Computed values

* Cu3Au-type Pt₃Sn: r2SCAN+SOC unit-cell volume 65.14 Å³, number of atoms in the cell 4
* silver tellurite (P2₁/c): HSE06 unit-cell volume 386.6 Å³, number of atoms in the cell 24
* GaMnRh₂ (I4/mmm): MACE-MPA-0 (machine-learned potential) unit-cell volume (Z = 2) 112.0 Å³, volume per atom 14.00 Å³
* rock-salt ScN (Fm-3m): r²SCAN unit-cell volume 91.63 Å³, number of formula units Z 4, volume per atom 11.45 Å³
* Mo (Fm-3m): optB88-vdW unit-cell volume 64.63 Å³, number of atoms in the cell 4
* CeCl₆PbTl (P3̄1c): r2SCAN+U unit-cell volume (Z = 2) 633.8 Å³
* chalcopyrite silver gallium selenide (I4̄2d): PET-OMAD-S (machine-learned potential) unit-cell volume (Z = 4) 388.9 Å³, volume per atom 24.31 Å³
* TlAgCd2Se4 (Cm): r²SCAN unit-cell volume 464.8 Å³, number of atoms in the cell 16, volume per atom 29.05 Å³
* FeGa₄ (Im3̄m): PET-OMat-S (machine-learned potential) unit-cell volume (Z = 2) 173.1 Å³, volume per atom 17.31 Å³
* Os₂P₂Sr (I4/mmm): r2SCAN+rVV10 unit-cell volume 184.0 Å³, number of atoms in the cell 10
* Ag₃Cs₂F₆Li (C2): LDA unit-cell volume (Z = 2) 379.3 Å³
* HgNa₂O₄Si (C222₁): MACE-MPA-0 (machine-learned potential) unit-cell volume (32 atoms) 483.3 Å³
* Sb₄Se₇Si (P3̄m1): vdW-DF3-opt2 unit-cell volume 311.3 Å³, number of atoms in the cell 12, volume per atom 25.95 Å³
* PaFe3 (P63/mmc): r²SCAN unit-cell volume 118.8 Å³, number of formula units Z 2
* Co₂Ga₂Ge (P3̄m1): r²SCAN unit-cell volume (5 atoms) 66.40 Å³
* Ni₆Rh₃ScY₂ (C2/m): GAM unit-cell volume (Z = 2) 363.0 Å³